## Sr₂ZrO₂Te₂ (space group I4/mmm, no. 139)
DFT (LDA) results
volume of the unit cell (Z = 2): 299.7 Å³

## zinc-blende gallium(III) phosphide
optB88-vdW results
cell volume V: 168.4 Å³
number of atoms in the cell: 8

## BaCr₂O₄ (space group Pmmn, no. 59)
DFT (r2SCAN) results
volume of the unit cell: 375.8 Å³
number of formula units Z: 4
volume per atom: 13.42 Å³

## Zr₂PdAl (space group P4/mmm, no. 123)
MACE-MPA-0 (machine-learned potential) results
unit-cell volume: 75.91 Å³
number of atoms in the cell: 4